Calculated properties

When K<sub>3</sub>In<sub>2</sub>I<sub>5</sub> [C2/m] is calculated with r2SCAN, the unit cell volume is 879.6 Å³, the number of formula units Z is 2 and the volume per atom is 43.98 Å³.

When Al5GaP5As [P1] is calculated with PET-OMAD-S (machine-learned potential), the unit cell volume (Z = 1) is 249.4 Å³.